DFT results

| compound | space group | case | theory | highest direction-averaged electron power factor (PF), modelled by a fit to full matrix elements [μW/(cm K²)] | peak directionally averaged thermoelectric power factor for holes, predicted by a model fit to full matrix elements [μW/(cm K²)] |
|---|---|---|---|---|---|
| ZnAl2GeN4 | Pmn2_1 | carriers: both | a model fitted to full electron-phonon transport (PBEsol, on bands fitted to HSE06's) | 14 | 15 |